Calculated properties

When Cs<sub>2</sub>Rb<sub>2</sub>P<sub>2</sub>O<sub>7</sub> (C2/m) is calculated with r2SCAN meta-GGA, the distance to the convex hull is 20 meV/atom, the cohesion energy is 4.66 eV per atom and the mass density is 4.09 g/cm^3. When S-site F in CuAlGeS<sub>4</sub> (I-4) is calculated with r2SCAN with HSE06 band edges, the 0–0 transition energy for hole capture starting from charge state -1 is 1.56 eV, the relaxation energy for hole capture in charge state -1 is 0.40 eV, the avg. phonon energy (h⁺ capture at q = -1) is 26 meV, the lower bound on the electron–phonon coupling strength (Huang–Rhys S) for hole capture at defect charge -1 is 15.0, the classical hole capture barrier (q = -1) is 0.86 eV and the vertical emission energy for radiative hole capture by the -1 state is 1.17 eV. When TiMo2In2C2 (P63/mmc) is calculated with r2SCAN meta-GGA, the bulk modulus K is 168 GPa. When a two-dimensional structure of CdAt<sub>2</sub> (R-3m) (4-layer stack) is calculated with DFT-LDA, the E<sub>vac</sub> − E<sub>CBM</sub> is 4.42 eV. When NbCoRh (Ima2) is calculated with r2SCAN meta-GGA, the magnitude of the Co quadrupole coupling constant is 21.2 MHz, the highest nuclear quadrupole resonance frequency of cobalt is 4.52 MHz, the V<sub>zz</sub>(Rh) is 8.20 ×10²¹ V/m² and the rhodium electric field gradient (EFG) asymmetry parameter is 0.14. When ordered SnS<sub>0.2</sub>Se<sub>0.6</sub>Te<sub>0.2</sub> (R3m) (uniaxially strained by +1.5% along [0001]) is calculated with DFT-LDA, the atomic volume is 26.2 Å³ per atom. We ran r2SCAN, from the optical spectrum on PdAlO<sub>2</sub> (R-3m) and found that its free-carrier plasma energy is 4.04 eV. We ran r2SCAN+rVV10 on CaPb<sub>2</sub>Cl<sub>6</sub> (P4<sub>2</sub>/mnm) and found that its minimum calcium–chlorine bond distance d<sub>min</sub> is 2.73 angstrom and its minimum lead–chlorine bond distance d<sub>min</sub> is 2.87 angstrom.